First-principles data

Sn3C in Imm2 by mBEEF → density of states within about 0.2 eV of the Fermi level 0.226 states/eV per atom
NbCoSn in P-62m by PET-OMat-S (machine-learned potential) → formation energy -0.08 eV/atom